Computed values

ZnBeTe$_{2}$ (No. 122), conduction electrons by r2SCAN with spin–orbit coupling → thermoelectric power at 300 K and a carrier density of 1e+18 cm⁻³ -456 uV/K, thermoelectric power at 300 K and a carrier density of 1e+19 cm⁻³ -262 uV/K, thermoelectric power at 300 K and a carrier density of 1e+20 cm⁻³ -106 uV/K, thermoelectric power at 300 K and a carrier density of 1e+21 cm⁻³ -57 uV/K